formula & space group & case & theory & remark & result & lab value \\
\hline
L12-ordered Fe3Pt & - & - & DFT (r2SCAN) & - & heat of formation -0.16 eV per atom & - \\
trigonal MoVS2Se2 & P3m1 & - & rVV10 & - & frequency of the lowest Γ-point optical mode (negative values denote imaginary frequencies) 25.66 cm⁻¹ & - \\
Nb4O5 & P42/nmc & (111) surface & DFT (r2SCAN) & - & surface energy 1.88 J/m2 & - \\
alpha-silicon nitride & - & Nb_Si center, 6c site (0.08, 0.51, 0) & DD-RSH-CAM & - & FWHM at 300 K of the luminescence from electron capture by a centre of charge +1 0.69 eV & - \\
Au2MoO4 & Fd-3m & - & hybrid DFT (HSE06) & - & calculated minimum direct energy gap 1.976 eV; m_h* (harmonic average over directions) 2.459 m0 & - \\
Sc2GaS & P63/mmc & - & r2SCAN+rVV10 & - & G-modulus 54 GPa; Young's modulus E 135 GPa & - \\
orthorhombic Au4In3Sb & Pmm2 & Hg_Au center (next to 2 Au, 3 In and 4 Sb), 25% Hg substitution & r2SCAN+SOC & - & DOS near E_F (about ±0.4 eV) 0.362 states/eV per atom & - \\
orthorhombic tin(II) sulfide & Pnma & N_S center, Δμ at the growth limit of lowest defect ΔH_f & r2SCAN+rVV10 with HSE06 band edges & - & defect formation energy of the +1 charge state for E_F at the valence band edge 3.05 eV; defect formation energy of the 0 charge state for E_F at the valence band edge 2.65 eV; defect formation energy of the -1 charge state for E_F at the valence band edge 2.65 eV & - \\
tetragonal La2Au3Ga4Ge & P-4m2 & - & DFT (r2SCAN) & - & Ge 4p PDOS at E_F (states/eV/Ge atom) 0.20 & - \\
hexagonal LaCo3Zn2 & P6/mmm & - & DFT (r2SCAN) & - & per-atom electron population of the occupied La(5d) states 2.8; occupied La 5d band centre relative to E_F -2.72 eV; per-atom electron population of the occupied La(4f) states 0.2; occupied La 4f band centre relative to E_F -1.65 eV; per-atom electron population of the occupied Co(3d) states 7.8; occupied Co 3d band centre relative to E_F -2.32 eV & - \\
orthorhombic CsCeCdSe3 & Cmcm & cell and ions relaxed in r2SCAN+rVV10 & PBE0 & - & calculated smallest valence-to-conduction band separation at the same k-point 3.77 eV & band gap 2.4 eV (orthorhombic) \\
hexagonal Mg2Sn3O8 & P6_3mc & - & DFT (r2SCAN) & - & vibrational free energy F_vib at T = 50 K 70 meV per atom; vibrational free energy F_vib at T = 100 K 69 meV per atom; vibrational free energy F_vib at T = 200 K 62 meV per atom; vibrational free energy F_vib at T = 298 K 48 meV per atom; vibrational free energy F_vib at T = 600 K -31 meV per atom; vibrational free energy F_vib at T = 1000 K -190 meV per atom & - \\
tetragonal Cu2BeGeSe4 & I-4 & temperature: 600, bands: hse06, carriers: electrons, doping: 19 & AMSET without the carriers' screening of phonons (r2SCAN's bands fitted to HSE06's, with spin-orbit coupling) & - & electron mobility at 600 K (AMSET) 122 cm² V⁻¹ s⁻¹; AMSET electron mobility along the second-best axis at 600 K 125 cm² V⁻¹ s⁻¹; polar optical phonon (POP) fraction of intrinsic electron scattering at 600 K 83 %; Fröhlich scattering rate for electrons in the pristine material at 600 K 32.0 per ps; AMSET-calculated mobility at 600 K for an electron concentration of 10¹⁹ cm⁻³ 82 cm² V⁻¹ s⁻¹; electrical conductivity σ calculated with AMSET for 10¹⁹ cm⁻³ electron doping at 600 K 131 S/cm & - \\
hexagonal MgCu2Ga & P6_3/mmc & - & DFT (r2SCAN) & - & product of resistivity and electron mean free path along the least favourable axis 16.1 ×10⁻¹⁶ Ω m² & - \\
La4Bi2SbTe & P2/m & - & r2SCAN+rVV10 & - & absorptive part of the interband relative permittivity at 3 eV 11; absorptive part of the interband relative permittivity at 5 eV 10 & - \\
hexagonal Y3CuSiSe7 & P6_3 & 600 K & DFT (r2SCAN) & - & median mean free path of heat carriers 11 nm; median group velocity of heat-carrying phonons 2.2 km/s; median relaxation time of heat-carrying phonons 4.7 ps & - \\
orthorhombic SrSF & Cmce & conduction-band electrons & r2SCAN + spin-orbit coupling & - & max. power factor/τ (T = 300 K) 94 ×10¹⁰ W/(m K² s); max. power factor/τ (T = 600 K) 130 ×10¹⁰ W/(m K² s); max. power factor/τ (T = 900 K) 150 ×10¹⁰ W/(m K² s) & - \\
tetragonal Pt5TlSi & P4/mmm & - & DFT (r2SCAN) & - & reflectivity (450 nm) 59 %; reflectivity (550 nm) 59 %; reflectivity (633 nm) 59 %; reflectivity (650 nm) 59 % & - \\
(1 0 0) tetragonal NaBGeO4 surface & I-4 & slab thickness = 12.1 Å & HSEsol+SOC & - & E_vac − E_CBM 3.68 eV & - \\
tetragonal CaTlBi2 & P4/mmm & - & DFT (r2SCAN) & - & G-modulus 14 GPa; Young's modulus E 39 GPa & - \\
triclinic NaCuZr2F11 & P-1 & - & r2SCAN and HSE06 & - & static ε_r 7.8 & - \\
monoclinic C28Cl14O6 & P2_1/c & - & MS-PBEl & doubtful: it includes the strain energy of another functional's geometry & heat of formation -0.13 eV per atom & - \\
rhombohedral Y2MgP & R-3m & - & r2SCAN+rVV10 & - & Drude plasma frequency 2.74 eV; Fermi velocity v_F (rms) 3.66 ×10⁵ m/s; interconnect figure of merit ρλ 26.3 ×10⁻¹⁶ Ω m²; minimum plasma frequency 1.84 eV; maximum Drude plasma frequency 3.09 eV; electrical resistivity times electron mean free path (ρ·λ) for transport along the best axis 21.4 ×10⁻¹⁶ Ω m² & - \\
L12 MnPt3 & Pm-3m & spins up-up-down-down & BEEF-vdW & doubtful & relative total energy (ferromagnetic start = 0) 17.01 meV per Mn atom & - \\